First-principles data

Formula & Space group & System & Theory & Remark & Result \\
\hline
MgInGa4 & F-43m & - & r2SCAN meta-GGA & - & free-carrier plasma energy without interband screening 9.48 eV; first (lowest) plasmon energy 12.87 eV; quasi-static Q_LSPR (−ε1/ε2) at 633 nm 2.5; solar absorptance αs (opaque) 9 %; T_vis of a 10 nm film 10 %; mean ε2 over 800–2500 nm (interband only, no Drude term) 105 \\
VMn2GaO6 & R3 & - & r2SCAN meta-GGA & - & D_calc 5.364 g/cm³; mean NN distance 1.936 Å; a-axis lattice constant 5.062 Å; unit cell dimension c 13.67 Å; avg. NN distance at the Mn site (6 neighbors) 2.051 Å \\
Ba2MgPd4Bi3 & P-4m2 & - & r2SCAN+rVV10 & - & calculated Eg^SOC 0.00 eV \\
HfIrSi2 & Pmn2_1 & - & DFT (PBEsol) & - & lowest ω_opt(Γ) (< 0 if imaginary) 73.59 cm^-1; electron-phonon interaction constant lambda 0.725; electron MFP at 300 K 2.578 nm \\
Cs3RhCl6 & C2/m & - & r2SCAN+rVV10 & - & average volume of cesium atoms by Bader partitioning 39.1 Å³; average volume of rhodium atoms by Bader partitioning 13.2 Å³; average volume of chlorine atoms by Bader partitioning 32.2 Å³ \\
MgIrAs & P-62m & - & r2SCAN meta-GGA & - & atomic volume 16.1 Å³ per atom \\
AlGaN2(10-10)–Cr3Ge interface & - & - & r2SCAN with HSE06 band edges & this method failed its lab check & Ec − EF at the interface 1.95 eV; EF − Ev at the interface 2.23 eV \\
CrAlGe & Fdd2 & - & r2SCAN meta-GGA & - & main component Vzz of the EFG tensor at Cr 1.46 ×10²¹ V/m²; EFG asymmetry parameter η at the Cr site 0.89; magnitude of the Cr quadrupole coupling constant 5.29 MHz; highest NQR transition frequency for Cr 2.97 MHz; main component Vzz of the EFG tensor at Al -1.67 ×10²¹ V/m²; EFG asymmetry parameter η at the Al site 0.54 \\
MgPdZnGa2 & P2_1/m & - & r2SCAN meta-GGA & - & C_abs/V of a small sphere in water (400–700 nm) 10 μm²/μm³; C_abs/V of a small sphere in water (700–1350 nm) 3.7 μm²/μm³ \\
TaW3 & Immm & - & r2SCAN meta-GGA & - & phonon cutoff frequency 219 cm^-1; average phonon frequency 163 cm^-1; Debye characteristic temperature from the first moment of the phonon spectrum 312 K; maximum phonon gap 0 cm^-1; ZPVE 30.2 meV/atom; cv at 298 K 0.129 J/(g K) \\
c-BN(001)–Pt5Ga3 interface & - & - & r2SCAN meta-GGA & - & areal energy density of the interface 3.78 J m-2 \\
YZnAl & P6_3/mmc & - & r2SCAN meta-GGA & - & atomic volume 20.7 Å³ per atom \\
Fe2IrAl3 & P4/mmm & - & r2SCAN meta-GGA & doubtful: the run may have ended in a false, metastable or unconverged electronic or spin state & C11 6.00 GPa; C12 -86.24 GPa; C13 176.4 GPa \\
CsVN2 & Fd-3m & - & r2SCAN meta-GGA & - & formation enthalpy -0.97 eV per atom \\
Rb3GaO3 & C2/m & - & r2SCAN meta-GGA & - & shear modulus 14.6 GPa; Young's modulus of elasticity 39.0 GPa; Poisson's ratio 0.34; D_calc 4.44 g/cm³; bulk modulus under hydrostatic loading 38.8 GPa; AU 2.6 \\
Ru2CuAl6 & C2/c & - & MACE-MPA-0 (machine-learned potential) & - & Hill shear modulus 33.36 GPa; Young's modulus (Voigt–Reuss–Hill average) 90.29 GPa; maximum phonon frequency at Γ (simulation cell) 322.3 cm^-1; total energy with respect to the Immm-ordered phase 2.734 meV/atom; Voigt-Reuss-Hill Poisson ratio ν_VRH 0.353; polycrystalline P-wave velocity 5.586 km/s \\
Ba6Sc2Al4O15 & P2/c & Al(Sc) & DD-RSH-CAM & further charges may be stable & transition level ε(2+/1+) measured from the VBM 1.66 eV; transition level ε(2+/1+) measured down from the CBM 5.25 eV; transition level ε(1+/0) measured from the VBM 2.08 eV; transition level ε(1+/0) measured down from the CBM 4.83 eV; transition level ε(0/2-) measured from the VBM 6.17 eV; transition level ε(0/2-) measured down from the CBM 0.74 eV \\
Ti2Pt4Zn3 & C2/m & - & r2SCAN meta-GGA & - & N(EF) including spin-orbit coupling 0.40 per eV per atom; cohesive energy per atom with spin-orbit coupling (SOC) 4.58 eV per atom \\
Hf4PtGa3 & Pmm2 & - & r2SCAN meta-GGA & - & mean net atomic charge of Hf from Bader analysis 1.51 e; mean net atomic charge of Pt from Bader analysis -2.19 e; mean net atomic charge of Ga from Bader analysis -1.28 e \\
C11H18CdO10(101) slab & P-1 & top layer H (out of CdC11H5O5), then a half-occupied layer of H, O, 2 H, 2 H, a half-occupied layer of H, 2 O, CdC11H4O5 (out of CdC11H5O5) and 3 H, from the bulk band edges & HSE06 hybrid DFT & - & CBM depth below vacuum 0.98 eV \\
Nb12RuAl3 & Pmmm & - & r2SCAN meta-GGA & - & main component Vzz of the EFG tensor at Ru 0.67 ×10²¹ V/m²; EFG asymmetry parameter η at the Ru site 0.95; magnitude of the Ru quadrupole coupling constant 7.49 MHz; highest NQR transition frequency for Ru 2.00 MHz \\
InSiP3 & Pnma & - & r2SCAN meta-GGA & - & slope of Eg versus pressure -19.6 meV/GPa; calculated slope of Eg versus the natural logarithm of volume 1.44 eV; calculated dE_g^dir/d ln V -1.53 eV; bulk modulus under hydrostatic loading 73.4 GPa \\
D023 Pd3In & - & - & r2SCAN meta-GGA & - & Im ε_inter at ħω = 0.5 eV 64; Im ε_inter at ħω = 0.75 eV 61; Im ε_inter at ħω = 1 eV 65; Im ε_inter at ħω = 1.25 eV 51; Im ε_inter at ħω = 1.5 eV 38; Im ε_inter at ħω = 2 eV 21 \\
TaRu5 & C2/c & neutral Ru-on-Ta antisite, 36-atom cell & r2SCAN meta-GGA & - & average nearest-neighbor outward relaxation at the defect site -0.048 Å; maximum host-atom displacement 0.082 Å \\